DFT results

According to r2SCAN meta-GGA, Nb4Rh (space group I4/m, no. 87) has a ΔE_f of -0.2 eV/atom. At the r²SCAN+U level, ZnMn3O7 (space group R-3, no. 148) (calculated at 300 K) shows a median speed of heat-carrying phonons along the lowest-κ direction of 3.0 km/s and a median τ of heat-carrying phonons along the direction of lowest κ of 77 ps. According to r2SCAN meta-GGA, Mg3Cr2Al18 (space group Fd-3m) has a cell volume per atom of 16 Å³/atom. At the r²SCAN+SOC level, half-Heusler ScPdBi (space group F-43m) (remark: The undoped crystal's own electrons and holes change the coefficient by 10 μV/K or more up to 10¹⁹ per cm³ at 300 K, up to 10²⁰ at 600 K and up to 10²⁰ at 900 K, and the second set's often at heavier doping and lower temperature too. Those values hang on the gap, and on giving electrons and holes the same relaxation time. HSE06 gives these bands a gap of 0.24 eV) shows an intrinsic S at room temperature (DOS scattering model) of 287 uV/K, an intrinsic S at T = 600 K (DOS scattering model) of 170 uV/K and an intrinsic S at T = 900 K (DOS scattering model) of 130 uV/K. At the r2SCAN meta-GGA level, Cu2FeSiS4 (space group Pmn2_1, no. 31) (calculated at 300 K) shows a cubic anharmonicity of the forces at classical thermal amplitudes as a percentage of the harmonic term of 20, a 100 × τ_4ph⁻¹/τ_total⁻¹ for heat-carrying modes of 11 and a Wigner coherence term as a percentage of total κ_L of 3. According to r²SCAN+rVV10, the (0001) surface plane of silver indium selenide (AgInSe2) (space group P3m1, no. 156) (top layer Ag, then Se and, on the other side, top layer Se, then In) has an average surface energy of 0.25 J m⁻² and a mean direction-averaged surface stress (tensile positive) of -0.4 N/m. At the r2SCAN meta-GGA level, Zr6MoCo5 (space group Cmmm, no. 65) shows a magnetization M of 0.3 μB/atom. At the r²SCAN+rVV10 shifted to the HSE06 gap level, C9H14N2O2S (space group P-1, no. 2) shows a refractive index in the long-wavelength limit of 1.77, an ε_∞ of 3.12, a 589 nm refractive index of 1.83, an optical birefringence (λ → ∞) of 0.401, a Δn at 589 nm of 0.503 and an Abbe no. of 15. At the r2SCAN meta-GGA level, La at infinite dilution in LaZr35 (space group P-6m2, no. 187) shows an impurity solution enthalpy of 0.77 eV, a dopant solution energy at the solubility limit of 0.77 eV, a solute misfit volume ΔV of 8.5 Å^3 and a solute-vacancy binding energy of 0.69 eV. At the r2SCAN meta-GGA level, a Zn dopant on a Fe site in Fe2Ni7 (space group P-62m, no. 189) (on 1 of 6 sublattice sites) shows a DOS near E_F (about ±0.4 eV) of 0.889 states/eV per atom, a spin polarisation in the vicinity of the Fermi level of -64.94 %, a total spin moment per cell of 26.9 Bohr magnetons and a largest local spin magnetic moment μ_spin of 2.952 Bohr magnetons. According to r2SCAN meta-GGA, Pd8As (space group I4/mmm, no. 139) has a reflectance at a wavelength of 450 nm of 63 %, a reflectance at a wavelength of 550 nm of 69 %, a reflectance at a wavelength of 633 nm of 72 % and a reflectance at a wavelength of 650 nm of 72 %. At the r2SCAN meta-GGA level, Zn2Te2O7 (space group P1, no. 1) shows an elastic stiffness constant C45 of -11.7 GPa, an elastic stiffness constant C46 of -5.5 GPa and an elastic stiffness constant C56 of 0.6 GPa. According to PBEsol+DMFT at 600 K, paramagnetic, ZnMn11O16 (space group C222) has a max. local √⟨m_z²⟩ (DMFT) of 4.83 Bohr magnetons, a largest long-time local moment (z component, paramagnetic DMFT) of 4.81 Bohr magnetons and a DMFT band gap in the paramagnetic phase of 2.28 eV. According to r2SCAN meta-GGA, SrZn3 (space group Pmmn, no. 59) has a bare Drude plasma energy of 5.41 eV, a smallest principal value of unscreened ħω_p of 2.61 eV, a first (lowest) plasmon energy of 10.19 eV, a plasmonic figure of merit −ε′/ε″ at 633 nm of 0.82, an absorptance averaged over the solar spectrum in the opaque limit of 31 % and a visible light transmission (VLT) through a 10 nm film of 38 %. At the DFT (PBEsol) level, Ta3ZrVN5 (space group P3m1) shows a minimum optical phonon frequency ω_min at the Γ point (imaginary modes negative) of 80.21 1/cm, a phonon-limited in-plane resistivity ρ_ab at room temperature of 18.63 μΩ cm, a c-axis ρ_e-ph at room temperature of 120.4 μΩ cm, a total EPC strength λ of 0.226 and a mean free path of electrons at room temperature of 14.59 nm. At the r²SCAN+U level, Fe4Ga2O9 (space group C2/m, no. 12) shows a cell volume per atom of 11 Å³/atom.